Computed values

Within PBEsol+D3(BJ), O5Sr4Zn [I4/mmm] is found to have a unit-cell volume (Z = 2) of 303.0 Å³ and a volume per atom of 15.15 Å³.
Nb2PtSi2 [Immm] was studied in DFT-PBEsol, where its unit-cell volume (10 atoms) equals 150.9 Å³.
Within SevenNet-l3i5 (machine-learned potential), B4CoFe2La2Pt [C222] is found to have a unit-cell volume (20 atoms) of 292.5 Å³.
Within DFT-r2SCAN, AgLiO2 [Cmme] is found to have a unit-cell volume (Z = 4) of 180.0 Å³ and a volume per atom of 11.25 Å³.